Calculated properties

Formula  Symmetry  Theory  Largest piezoelectric energy harvesting (PEH) figure of merit [GPa]
PO2F  P2_12_12_1  r2SCAN+rVV10 and r2SCAN  0.59